Task: estimate the DFT (r2SCAN) result for Ni5Al2 (Cccm).
Answer: average atomic basin volume of nickel from Bader analysis 13.7 Å³ and average atomic basin volume of aluminum from Bader analysis 5.8 Å³

Q: What does r2SCAN with HSE06 band edges give for Ag substituting for Ga in zinc-blende gallium arsenide (in the growth that favours it most) (remark: further charges may be stable)?
A: The E$_{form}$ at the VBM (q = 0) is 1.89 eV, the E$_{form}$ at the VBM (q = -1) is 2.14 eV and the E$_{form}$ at the VBM (q = -2) is 2.77 eV.

Q: What does r2SCAN+rVV10 give for MgPdBi$_2$ (Cmcm)?
A: The magnetic moment is 0.0 Bohr magnetons per atom.

Q: What does r2SCAN+SOC give for CaLaPd$_2$As$_2$ (C2/m)?
A: The DOS within ~0.4 eV of E$_F$ is 0.325 states/eV per atom.

Task: estimate the DFT (r2SCAN) result for Sc$_2$VCo$_3$ (R$\bar{3}$m).
Answer: formation energy -0.2 eV per atom

Q: What does DFT (r2SCAN) give for a neutral Ca vacancy in Ca$_2$CoRu$_3$B$_4$ (P$\bar{4}$m2) (Ca-rich)?
A: The defect formation enthalpy ΔH$_f$ is 3.7 eV.

Task: estimate the r2SCAN+U+rVV10 result for RbLiCrCl$_6$ (C2).
Answer: formation energy -1.5 eV per atom

Task: estimate the SevenNet-l3i5 (machine-learned potential) result for orthorhombic barium titanate (+5.4% shear strain between [001] and [010]).
Answer: elastic strain energy 2.016 meV atom⁻¹ and τ 0.893 GPa

Task: estimate the DFT (r2SCAN) result for the Cu$_3$AlSe$_4$(101) surface (I$\bar{4}$2m) (Cu-terminated, with Se, Cu, Se and Al beneath).
Answer: workfunction 5.5 eV

Task: estimate the BEEF-vdW result for a neutral Rh-on-Ga antisite in RhPdGa (I4mm) (27-atom cell).
Answer: DOS within ~0.4 eV of E$_F$ 0.802 states/eV per atom

Task: estimate the r2SCAN+U shifted to the HSE06 gap result for olivine-type lithium iron arsenate.
Answer: refractive index along the a axis at 589 nm 1.84, refractive index n along [010] at λ = 589 nm 1.82 and refractive index n$_c$ at 589 nm 1.88

Task: estimate the r2SCAN with HSE06 band edges result for an O vacancy in rhombohedral alite (tricalcium silicate) (site 3a at 0 0 0.94) (remark: further charges may be stable; The perfect crystal gains by a distortion that a defect or a carrier set off in another calculation, so it is probably unstable at 0 K, and these numbers are for the undistorted form).
Answer: zero-phonon line for hole capture in charge state +1 3.20 eV and mean phonon energy E$_{ph}$ for capture of a hole by the +1 charge state 57 meV